Simulation summary

monoclinic Rb₂GeB₄O₉ (No. 4) by r2SCAN meta-GGA → elastic constant (C11) 68.0 GPa, elastic constant (C12) 35.0 GPa, elastic constant (C13) 14.1 GPa, elastic constant (C22) 61.5 GPa, elastic constant (C23) 38.6 GPa, elastic constant (C33) 61.6 GPa
monoclinic lead pyrovanadate (No. 14) by r2SCAN meta-GGA → elastic constant (C44) 16.2 GPa, elastic constant (C55) 16.9 GPa, elastic constant (C66) 13.1 GPa, elastic constant (C15) -3.5 GPa, elastic constant (C25) 5.4 GPa, elastic constant (C35) 14.3 GPa